Simulation summary

| Compound | Space group | Case | Method | Result |
|---|---|---|---|---|
| Cu3Au6Zn2 | P-1 | - | r²SCAN | Cu 3d contribution to N(EF) in states per eV per Cu atom 0.098; Au 5d contribution to N(EF) in states per eV per Au atom 0.074; Zn 3d contribution to N(EF) in states per eV per Zn atom 0.006 |
| Hf14Ru20Ga11 | I4/m | Cu at infinite dilution | r²SCAN | copper heat of solution 1.03 eV; dissolution energy of copper at saturation 1.03 eV; lattice volume change per dissolved copper atom -3.1 Å^3; enthalpy of solution at saturation relative to that from the pure element 0.00 eV |